According to r²SCAN+rVV10, FeRhO<sub>3</sub> (space group R-3, #148) has a conventional cell volume (hexagonal axes) of 309.3 Å³ and a number of formula units Z of 6.